BaCuO2 (Cmcm); r²SCAN+D3(BJ); conventional cell volume (Z = 4): 255.5 Å³
MgZrAu (P-62m); HSE06; conventional cell volume (9 atoms): 178.7 Å³
GaAlN2 (P4/mmm); LDA; conventional cell volume: 34.45 Å³; number of formula units Z: 1; volume per atom: 8.612 Å³
Ru4GaAl4Ge (Pmma); r2SCAN; conventional cell volume: 273.2 Å³; number of formula units Z: 2; volume per atom: 13.66 Å³